Computed values

Calculations on an O self-interstitial (O_{i}) in ordered Mg0.125Zn0.875O (space group Cm, monoclinic) (in the growth that favours it most) with r2SCAN with HSE06 band edges (remark: further charges may be stable) yield a formation energy ΔEf with the Fermi level at the center of the bandgap of 2.94 eV. With r2SCAN with HSE06 band edges, we obtain for Er at the Ge position in Ge₂ON₂ (space group Cmc2₁) (host decomposition products as atomic reservoirs) (remark: further charges may be stable) a formation energy ΔEf with the Fermi level at the center of the bandgap of 4.75 eV.